{"formula": "Mg14Ti7O12N9", "sg": "P-3m1", "xc": "r2SCAN", "magnetic moment [μB per atom]": 0.00}
{"formula": "Rb3TlV2Cl9", "sg": "C2/m", "xc": "r2SCAN+U+rVV10", "magnetic moment [μB per atom]": 0.00}
{"formula": "Cu2ZnSiTeS3", "sg": "Cm", "xc": "r2SCAN", "magnetic moment [μB per atom]": 0.00}
{"formula": "La13Sc3", "sg": "Amm2", "xc": "r2SCAN", "magnetic moment [μB per atom]": 0.00}
{"formula": "Sc2MgN", "sg": "Cmcm", "xc": "r2SCAN", "magnetic moment [μB per atom]": 0.12}
{"formula": "Si2C", "sg": "P21", "xc": "r2SCAN", "magnetic moment [μB per atom]": 0.00}
{"formula": "BePtS2", "sg": "P42/mmc", "xc": "PBEsol", "magnetic moment [μB per atom]": 0.00}
{"formula": "Cu2ZnSnO4", "sg": "C2/c", "xc": "r2SCAN+rVV10", "magnetic moment [μB per atom]": 0.00}